Calculated properties

Calculations on tetragonal Ti3Fe2Al in P4/mmm with PBEsol yield a unit cell volume of 81.04 Å³ and a number of atoms in the cell of 6.